Compound & Symmetry & Method & Result \\
\hline
C$_2$H$_6$Zn & P2$_1$/c, monoclinic & PET-MAD-S 1.6+D3(BJ) (machine-learned potential) & cell volume 170.6 Å³; number of atoms in the cell 18 \\
lacunar spinel AlS$_8$V$_4$ & F$\bar{4}$3m, cubic & RPBE & cell volume 950.6 Å³; number of atoms in the cell 52 \\
Hf4GaC2Te & Amm2 & MACE-MPA-0 (machine-learned potential) & cell volume (Z = 2) 270.8 Å³ \\
Be$_3$S$_5$Se$_3$Zn$_5$ & P3m1, trigonal & r2SCAN & cell volume 300.9 Å³; number of formula units Z 1 \\